First-principles data

## Ca4SbAsO [I4mm]
GW (G₀W₀@r2SCAN) results
calculated lowest direct bandgap: 2.68 eV
quasiparticle residue at the top of the valence band: 0.77
renormalisation factor Z at the conduction-band minimum: 0.78
calculated electronic band gap Eg with SOC included: 2.31 eV
calculated smallest direct gap including spin–orbit coupling (SOC): 2.55 eV

## hexagonal diamond Si, B on a lattice site (BSi)
HSE results
acceptor level (-/0) above Ev: 0.04 eV
acceptor level (-/0) below Ec: 0.93 eV
experimental value: Si (diamond, Fd-3m): defect level above the valence band = 0.045 eV (for B, acceptor); Si (phase not stated): defect level above the valence band = 0.046 eV (for B, 4.2 K, acceptor, optical ionisation energy, about 1e16 dopants per cm3, infrared absorption)

## monoclinic K2Ba3Cu2Sb2S10 [C2/m]
r2SCAN and r2SCAN+rVV10 results
static dielectric constant κ: 13.0

## YSe on AlGaN2(000-1)
r²SCAN results
γ_int: 0.55 J m-2

## NaSr2IO6 [P21/c], holes
r2SCAN+SOC results
remark: The holes are so heavy that they may hop rather than move in bands, which the calculation assumes
(PF/τ)_max (300 K): 9.0 ×10¹⁰ W/(m K² s)
(PF/τ)_max (600 K): 9.2 ×10¹⁰ W/(m K² s)
(PF/τ)_max (900 K): 9.2 ×10¹⁰ W/(m K² s)

## La0.5Bi0.5Al0.5Sc0.5O3–KNbO3 heterointerface, coherently strained to (001)-oriented KNbO3
a dielectric-dependent hybrid+SOC results
remark: this method failed a lab check: barrier for electrons
CBO (KNbO3 − La0.5Bi0.5Al0.5Sc0.5O3): -1.602 eV

## cubic BN [F-43m], C substituting for N neighboring O substituting for N (CN–ON)
HSE results
total magnetic moment in charge state +1: 1 Bohr magnetons
total magnetic moment in charge state 0: 0 Bohr magnetons

## CrSi2-type TaGe2
r2SCAN+rVV10 results
r2SCAN+rVV10 work of adhesion to MgO(001): 0.67 J m-2

## orthorhombic SrLaCuTeS2 [Cmcm]
r2SCAN+rVV10 results
hole eff. mass (a direction): 0.26 mₑ
hole eff. mass (c direction): 1.9 mₑ
b-axis hole mass mh,b: 42 mₑ

## monoclinic HgCd2Se3 [Cc]
GGA-PBEsol results
ω_max(Γ) of the simulation cell: 189.1 1/cm

## trigonal NbSi2C3 [P3m1]
r²SCAN results
lattice constant a: 3.157 Å
cell length c: 16.10 Å
density: 4.423 g/cm^3
mean distance to the closest neighbouring atom: 1.938 Å
shortest C nearest-neighbour distance: 1.889 Å
first-shell C bond distance (max.): 2.077 Å

## triclinic ZnAl2Te2Se2 [P1]
r2SCAN+rVV10 shifted to the HSE06 gap results
direct absorption onset at α = 1 μm⁻¹: 2.92 eV
calculated absorption edge offset above Eg: 0.16 eV
direct absorption onset at α = 10 μm⁻¹: 3.49 eV
coefficient of direct absorption for 589 nm light: 0.00 per μm
ideal PCE at 0.5 μm absorber thickness (direct transitions only): 5.9 %

## monoclinic Ni2In [C2/m]
GGA-PBEsol results
density: 9.498 g/cm^3
mean distance to the closest neighbouring atom: 2.462 Å
lattice constant a: 9.011 Å
length of lattice vector b: 3.727 Å
cell length c: 5.292 Å
cell angle beta (conventional cell): 114.0 degrees

## hexagonal Ca3Si4 [P63/m]
r2SCAN shifted to the HSE06 gap results
long-wavelength refractive index: 4.26
high-frequency dielectric constant ε∞: 18.2
n(589 nm): 4.23
long-wavelength refractive-index anisotropy: 0.081
optical birefringence at 589 nm: 0.127
direct absorption onset at α = 1 μm⁻¹: 0.84 eV

## monoclinic GaAlO3 [P21/m]
MACE-MPA-0 (machine-learned potential) results
lowest zone-center optical phonon frequency (negative if imaginary): 104.7 1/cm

## ZrNiSn half-Heusler, Ga substituting for Sn (GaSn), in the growth that favours it most
r2SCAN with HSE06 band edges results
formation energy with the Fermi level at midgap: 0.47 eV

## rhombohedral K2Sn(NH2)6 [R-3]
r²SCAN results
electric field gradient Vzz at N: -6.55 ×10²¹ V/m²
ηQ(N): 0.69
N NQCC (absolute value): 3.24 MHz
N NQR frequency ν_NQR (highest line): 2.99 MHz

## orthorhombic Cs2SO4, K substituting for Cs (KCs), site 4c at 0.01 0.25 0.2, in the growth that favours it most
r2SCAN with HSE06 band edges results
formation energy with the Fermi level at midgap: 0.21 eV

## amorphous Zr51Si49 oxynitride with 33% N
r2SCAN+rVV10 results
remark: a learned potential made the glass; this method failed its lab check; its conductivities tend to be low
AF thermal conductivity at 100 K: 0.414 W m⁻¹ K⁻¹
AF thermal conductivity at 150 K: 0.588 W m⁻¹ K⁻¹
AF thermal conductivity at 200 K: 0.715 W m⁻¹ K⁻¹
AF thermal conductivity at 250 K: 0.808 W m⁻¹ K⁻¹
AF thermal conductivity at 400 K: 0.969 W m⁻¹ K⁻¹
AF thermal conductivity at 500 K: 1.02 W m⁻¹ K⁻¹

## TaSnSi6C4Ge4 [Amm2]
r²SCAN results
calculated bandgap energy: 0.00 eV

## rhombohedral MgCdTeSe [R3m], Se vacancy (VSe)
HSE results
remark: further charges may be stable
transition level (0/2+) above Ev: 0.74 eV
transition level (0/2+) below Ec: 1.09 eV

## spinel CoFe2O4 [Fd-3m]
r2SCAN+U results
minimum Co–O interatomic distance: 1.97 Å
minimum Fe–O interatomic distance: 2.03 Å

## monoclinic Ba2LaNbO6 [C2/m], La antisite on the Ba site (LaBa)
r2SCAN with HSE06 band edges results
remark: further charges may be stable
emission linewidth at room temperature for hole capture by the 0 charge state: 0.63 eV

## tetragonal BeCN2 [I-42d]
HSE results
lattice constant a: 7.765 Å
cell length c: 5.021 Å